Calculated properties

According to HSE06, inverse spinel NiFe$_2$O$_4$ (space group P4$_1$22) (temperature: 300, grain: 20) has a relative contribution of four-phonon processes to the scattering of heat-carrying modes at 300 K, from the Boltzmann transport equation with HSE06 of 3.7 % and a phonon mean free path at 50% cumulative lattice thermal conductivity at 300 K (BTE, HSE06) of 219.6 nm.